First-principles data

[DFT-r2SCAN] N2ScTi (I4_1/amd): cell volume V = 165.1 Å³, number of atoms in the cell = 16
[PBE+U] Ti2GeO6 (C2): cell volume V = 310.4 Å³, number of formula units Z = 2
[DFT-r2SCAN] Al3GaN3P (Amm2): cell volume V (16 atoms) = 204.1 Å³
[PET-OMAD-S (machine-learned potential)] BaCa4Te3Se2 (Cm): cell volume V = 614.8 Å³, number of atoms in the cell = 20, volume per atom = 30.74 Å³
[DFT-HSE06] O6SnTi2 (Fddd): cell volume V = 872.6 Å³, number of formula units Z = 8, volume per atom = 12.12 Å³
[DFT-PBE] N3NbZr2 (Fmmm): cell volume V = 280.3 Å³, number of atoms in the cell = 24
[DFT-r2SCAN] Au2YZn6 (P4/mmm): cell volume V (9 atoms) = 152.7 Å³
[r2SCAN+D3(BJ)-ATM] Al2LaO6Y (P4/mmm): cell volume V (Z = 1) = 103.6 Å³, volume per atom = 10.36 Å³